DFT results

With r2SCAN meta-GGA, we obtain for CuNiAlB2 (space group Cmmm) (1 + 1 superlattice) an E_f of 0.02 eV per atom.